DFT results

## RuAsSe (P2<sub>1</sub>, no. 4), point defect Va<sub>Ru</sub>, 2a site at (0.22, 0.5, 0.96)
r2SCAN with HSE06 band edges results
remark: further charges may be stable
(1-/0) defect level above the top of the valence band: 0.83 eV
(1-/0) defect level below the bottom of the conduction band: 0.86 eV
(2-/1-) defect level above the top of the valence band: 0.95 eV
(2-/1-) defect level below the bottom of the conduction band: 0.74 eV

## amorphous silicon aluminum zirconium oxynitride (Si<sub>0.59</sub>Al<sub>0.3</sub>Zr<sub>0.11</sub>O<sub>1.044</sub>N<sub>0.538</sub>)
r2SCAN+rVV10 results
remark: a learned potential made the glass; this method failed its lab check; its conductivities tend to be low
thermal conductivity at 300 K from Allen-Feldman theory: 1.06 W/mK
300 K thermal diffusivity: 0.501 mm²/s

## KAlTe2 (I4/mcm)
r2SCAN+rVV10 results
mean atomic volume: 31.7 Å3/atom

## Cu<sub>6</sub>SnWSe<sub>8</sub> (F-43m, no. 216), point defect W<sub>Sn</sub>
r2SCAN with HSE06 band edges results
remark: further charges may be stable
0–0 transition energy for hole capture starting from charge state +1: 0.54 eV
reorganisation energy λ for hole capture by a centre of charge +1: 0.13 eV
avg. phonon energy (h⁺ capture at q = +1): 21 meV
lower limit on the Huang–Rhys factor for hole capture by a center of charge +1: 6.4
classical energy barrier for hole capture by multiphonon emission at charge +1: 0.32 eV
luminescence band maximum for radiative capture of a hole by the defect with charge +1: 0.41 eV

## TcCl3 (R-3m)
r2SCAN+rVV10 results
E_above_hull: 0.0 meV per atom
cohesion energy: 3.63 eV/atom
density ρ: 3.39 g cm⁻³

## Ti<sub>8</sub>AgPdZn<sub>2</sub> (I4/mmm, no. 139), +0.5% [001] uniaxial strain
DFT (r2SCAN) results
mean strain normal to the load axis: -0.207 %

## Mg16Al12Sn (Cm)
DFT (r2SCAN) results
mean atomic volume: 19.9 Å3/atom

## ZrCu<sub>2</sub>Si<sub>2</sub> (I4/mmm, no. 139)
DFT (r2SCAN) results
formation energy from the elements: -0.50 eV/atom

## cubic MgAl<sub>2</sub>O<sub>4</sub> (110)/cubic CsPbCl<sub>3</sub> (110) interface
r2SCAN+rVV10 results
work of separation W<sub>sep</sub>: 0.75 J/m²
shortest interatomic distance across the interface: 2.38 angstrom
interface dipole potential step ΔV: 0.05 eV

## Zn<sub>3</sub>Al<sub>2</sub>Te<sub>6</sub> (R3, no. 146)
r2SCAN + spin-orbit coupling results
σ/τ (undoped, 900 K): 0.00011 ×10¹⁸ per Ω m s

## Hf<sub>2</sub>Fe<sub>3</sub>Ir (P6<sub>3</sub>/mmc, no. 194)
DFT (r2SCAN) results
net magnetization: 0.00 Bohr magnetons per atom

## In3AlO6 (R-3)
a model fitted to full electron-phonon transport (PBEsol, on bands fitted to HSE06's) results
maximum p-type power factor (direction-averaged, from a model fitted to full matrix elements): 7.7 μW/(cm K²)

## Ba<sub>6</sub>InN (C2/m, no. 12)
r2SCAN+rVV10 results
net magnetization: 0.25 Bohr magnetons per atom

## Na<sub>3</sub>TaSe<sub>4</sub> (I-42m, no. 121)
hybrid DFT (HSE06) results
density ρ: 3.607 g cm⁻³
⟨d<sub>NN</sub>⟩: 2.588 angstrom
lattice parameter a: 6.478 angstrom
unit-cell edge length c: 12.41 angstrom
mean first-shell distance ⟨R⟩ for the Se site: 2.393 angstrom

## C<sub>13</sub>H<sub>10</sub>CuN<sub>2</sub>O<sub>4</sub> (P2<sub>1</sub>, no. 4)
r2SCAN+rVV10 results
conduction-band mass along the layers: 7.3 m0
DOS effective mass m<sub>d</sub>* of the conduction band: 7.9 m0
conduction band effective density of states N<sub>c</sub> at 300 K: 5.6e+20 per cm³
energy distance to the next-lowest conduction band with the same spin orientation: 0.00 eV
E<sub>CBM</sub>(opposite spin) − E<sub>CBM</sub>: 1.57 eV
effective mass (holes): 21 m0

## Cs<sub>2</sub>Li<sub>3</sub>Br<sub>5</sub> (C2/m, no. 12)
r2SCAN+rVV10 results
average electron effective mass: 0.39 m0

## Ge2AsTe4 (C2/m)
r2SCAN+rVV10 results
V<sub>zz</sub>(Ge): 1.05 ×10²¹ V/m²
quadrupole asymmetry parameter for germanium: 0.15
size of the Ge NMR quadrupolar coupling C<sub>Q</sub>: 5.00 MHz
highest-frequency Ge NQR line: 0.832 MHz
V<sub>zz</sub>(As): 2.62 ×10²¹ V/m²
quadrupole asymmetry parameter for arsenic: 0.94

## LaY<sub>3</sub>Cu<sub>4</sub> (P4/mmm, no. 123)
DFT (r2SCAN) results
real part ε<sub>1</sub> of the complex permittivity for 633 nm light: -2.7
imaginary part of the relative permittivity at 633 nm: 8.3

## BaSrZnTeO<sub>6</sub> (F-43m, no. 216)
RPA@r2SCAN results
formation energy from the elements: -2.27 eV/atom

## Mn2Si2O7 (Cmcm)
hybrid DFT (HSE06) results
theoretical E<sub>g</sub> (direct): 3.21 eV

## La<sub>2</sub>Pd<sub>9</sub>Ga (Cmmm, no. 65)
DFT (r2SCAN) results
lanthanum 5d occupation number per atom: 1.8
La 5d-band center vs. E<sub>F</sub> (occupied states): -2.81 eV
lanthanum 4f occupation number per atom: 0.2
La 4f-band center vs. E<sub>F</sub> (occupied states): -2.18 eV
palladium 4d occupation number per atom: 9.3
Pd 4d-band center vs. E<sub>F</sub> (occupied states): -2.75 eV

## orthorhombic Ca<sub>2</sub>Si, point defect La<sub>Ca</sub>, 4c (0.02, 0.25, 0.18)
r2SCAN with HSE06 band edges results
remark: further charges may be stable
(0/1+) defect level above the top of the valence band: 0.70 eV
(0/1+) defect level below the bottom of the conduction band: 0.01 eV

## HfPdAg (I4mm, no. 107)
DFT (r2SCAN) results
unscreened Drude plasma frequency ħω_p: 4.38 eV
minimum principal-axis bare plasma energy ħω_p,min: 3.93 eV
ħω of the lowest plasmon: 11.41 eV
interband threshold energy E<sub>ib</sub>: 0.45 eV
fraction of incident sunlight absorbed by an opaque specimen: 54 %
VLT (10 nm film): 27 %

## P6/mmm TaB2(0001) on R-3m Sr3P2O8(0001)
r2SCAN+rVV10 results
shortest interatomic distance across the interface: 3.26 angstrom
interface dipole potential step ΔV: 1.80 eV

## orthorhombic SrZnO<sub>2</sub> (001)/orthorhombic SrGa<sub>2</sub>Te<sub>4</sub> (010) interface
r2SCAN+rVV10 results
work of separation W<sub>sep</sub>: 0.75 J/m²
shortest interatomic distance across the interface: 2.35 angstrom
interface dipole potential step ΔV: 0.43 eV

## Ru4CoAl5 (P4/mmm), (110) surface, 8.3 Å film
DFT (PBEsol) results
work function: 4.82 eV

## SrPd<sub>2</sub>P<sub>2</sub> (I4/mmm, no. 139)
DFT (r2SCAN) results
palladium 4d occupation number per atom: 9.3
Pd 4d-band center vs. E<sub>F</sub> (occupied states): -3.38 eV
phosphorus 3p occupation number per atom: 3.8
P 3p-band center vs. E<sub>F</sub> (occupied states): -4.25 eV

## NiP (Cmc2<sub>1</sub>, no. 36)
DFT (r2SCAN) results
unscreened Drude plasma frequency ħω_p: 2.74 eV
minimum principal-axis bare plasma energy ħω_p,min: 2.08 eV
ħω of the lowest plasmon: 21.53 eV
fraction of incident sunlight absorbed by an opaque specimen: 43 %
VLT (10 nm film): 22 %
energy width ΔE of the hyperbolic window: 0.00 eV

## Sr3Zn2Sn4 (C2/m)
DFT (r2SCAN) results
unscreened Drude plasma frequency ħω_p: 2.09 eV
minimum principal-axis bare plasma energy ħω_p,min: 1.22 eV
ħω of the lowest plasmon: 11.49 eV
fraction of incident sunlight absorbed by an opaque specimen: 53 %
VLT (10 nm film): 22 %
energy width ΔE of the hyperbolic window: 0.00 eV

## NaLa<sub>5</sub>S<sub>8</sub> (I-4, no. 82)
DFT (r2SCAN) results
E_above_hull: 0.0 meV per atom
cohesion energy: 5.58 eV/atom
density ρ: 4.82 g cm⁻³

## Sr<sub>2</sub>Si<sub>3</sub>O<sub>8</sub> (P2<sub>1</sub>/c, no. 14)
hybrid DFT (HSE06) results
net magnetization: 0.00 Bohr magnetons per atom

## SrCaAs<sub>2</sub> (P-62m, no. 189), free holes
r2SCAN + spin-orbit coupling results
remark: The undoped crystal's own electrons and holes change the coefficient by 10 μV/K or more up to 10¹⁸ per cm³ at 300 K, up to 10¹⁹ at 600 K and up to 10²⁰ at 900 K, and the second set's often at heavier doping and lower temperature too. Those values, of which some even have their sign reversed, hang on the gap, and on giving electrons and holes the same relaxation time. r2SCAN usually makes a gap too narrow. HSE06 gives these bands a gap of 0.57 eV
S at carrier concentration 1e+18 cm⁻³ and T = 900 K: -179 uV/K
S at carrier concentration 1e+19 cm⁻³ and T = 900 K: -136 uV/K
S at carrier concentration 1e+20 cm⁻³ and T = 900 K: 136 uV/K
S at carrier concentration 1e+21 cm⁻³ and T = 900 K: 80 uV/K